DFT results

At the r2SCAN+rVV10 level, KTlZrTe<sub>3</sub> [P2<sub>1</sub>/m] shows a hole mass 3° off the a-axis of 0.31 mₑ, an effective mass of holes in the b direction of 0.69 mₑ and a hole mass 3° off the ab-plane normal of 7.2 mₑ.
According to r²SCAN, TiVO<sub>4</sub> [C2/m] (remark: the magnetic order is undecided) has a magnetization M of 0.17 μB per atom.
According to r²SCAN, SiO<sub>2</sub>/HfO<sub>2</sub> (amorphous, oxide dipole layer with Ta/Zr = 50/50) (remark: a learned potential made the glass) has a ΔV<sub>T</sub> of -0.103 V, a thickness gain of 3.01 Å and a formation energy per cation from the crystalline oxide of 0.256 eV.
According to r²SCAN, Ba<sub>2</sub>Pd<sub>12</sub>Sn<sub>7</sub> [P-3] has a density of states at the Fermi level with spin-orbit coupling of 0.51 per eV per atom.
At the HSE06 level, Al on Si's site next to As on Si's site in alpha-quartz SiO2 [P3221] shows a binding energy for (Al<sub>Si</sub>–As<sub>Si</sub>) (q = +1) formed from Al<sub>Si</sub> (q = 0) + As<sub>Si</sub> (q = +1) (energy released on pairing) of 0.45 eV, a binding energy for (Al<sub>Si</sub>–As<sub>Si</sub>) (q = 0) formed from Al<sub>Si</sub> (q = -1) + As<sub>Si</sub> (q = +1) (energy released on pairing) of 1.33 eV and a binding energy for (Al<sub>Si</sub>–As<sub>Si</sub>) (q = -2) formed from Al<sub>Si</sub> (q = -1) + As<sub>Si</sub> (q = -1) (energy released on pairing) of -0.92 eV.
At the r2SCAN+U level, Sr<sub>3</sub>Mn<sub>2</sub>HfO<sub>9</sub> [P-3m1] (remark: has imaginary modes; without LO-TO splitting) shows a highest phonon wavenumber at q = 0 (without LO–TO splitting) of 849 1/cm.
At the r²SCAN level, Y<sub>3</sub>Ni<sub>6</sub>Al<sub>2</sub> [Im-3m] shows a Bader partial charge averaged over Y sites of 1.46 e, a Bader partial charge averaged over Ni sites of -1.08 e and a Bader partial charge averaged over Al sites of 1.10 e.
At the r2SCAN+rVV10 level, C<sub>5</sub>H<sub>6</sub>N<sub>2</sub>O<sub>4</sub> [P-1] shows a conduction-band effective mass of 3.60 mₑ.
At the r²SCAN level, Ru4Ir5 [I4/mmm] shows a L* value of 89, an a* value of 1, a b* (CIELAB color) of 0.00 and a chroma C* of 1.
At the r2SCAN with HSE06 band edges level, interstitial H in Bi2O3 [P-421c] shows a donor level (0/+1) above E<sub>v</sub> of 2.67 eV and a donor level (0/+1) below E<sub>c</sub> of 0.00 eV.
According to GAM, Sr4PbS5 [I4/mmm] has a computed energy gap of 1.78 eV.
At the r²SCAN level, PtGaS [P2<sub>1</sub>] shows a formation enthalpy of -0.60 eV/atom.